DFT results

| Crystal | Symmetry | Case | Method | Remark | Result |
|---|---|---|---|---|---|
| monoclinic C7H11N3O4 | P21 | - | r²SCAN+rVV10 | - | distance between the nearest hydrogen and oxygen atoms 0.98 Å; distance between the nearest carbon and hydrogen atoms 1.09 Å; N–N nearest-neighbor distance 1.14 Å; distance between the nearest carbon and oxygen atoms 1.21 Å |
| tetragonal As2MgNi7 | I4/mmm | - | r2SCAN | - | ε″ (interband, 3 eV) 9.9; ε″ (interband, 5 eV) 5.7 |
| GaAlPSb | Pmm2 | +2% biaxial strain in the (010) plane | PBEsol | - | strain-induced change in total energy 7.888 meV/atom; mean in-plane stress σ_∥ (positive = tensile) 2.606 GPa |
| Tl3UBr2Cl6 | C2/m | - | HSE06 | - | calculated band gap 1.43 eV |
| monoclinic CdHgS4Zn2 | Cm | [010] axis strained uniaxially by -1.5% | HSE06 | - | calculated band gap 1.99 eV |
| wurtzite aluminium nitride | P63mc | interstitial iron diffusion, +2 charge state | r2SCAN | At the highest saddle the closed shell isn't the lowest electronic state; If the spin changes on the way, to 4 unpaired electrons, the barrier in r2SCAN could be as low as 1.30 eV; In HSE06 the form with 4 unpaired electrons is 0.10 eV lower, and its own barrier is 1.11 eV; If the spin changes on the way, to 2 unpaired electrons, the barrier in r2SCAN in the smaller cell could be as low as 1.97 eV | E_m in the (0 0 1) plane 3.32 eV; upper bound on the 3D migration barrier 4.19 eV |
| cubic K4MnS12U3 | Im-3m | - | r²SCAN+rVV10 | - | formation energy relative to the convex hull 83 meV/atom; cohesion energy 4.48 eV per atom; density 4.19 g/cm³; energy of formation including the spin-orbit interaction -1.395 eV per atom |
| monoclinic AlPtScSi | C2/m | - | r2SCAN | - | product of resistivity and electron mean free path along the least favourable axis 29.2 ×10⁻¹⁶ Ω m² |